Computed values

Ra2MnCl6 (P21/c) (at 300 K) was studied in r²SCAN+U+rVV10, where its frequency at 50% cumulative lattice thermal conductivity for 100 nm grains equals 25 1/cm and its frequency at 90% cumulative lattice thermal conductivity for 100 nm grains equals 66 1/cm. Ni2PtAu (Pmmm, orthorhombic) was studied in r2SCAN, where its maximum ρλ over the transport axes equals 9.99 ×10⁻¹⁶ Ω m² and its degree of spin polarization of the current equals 40 %.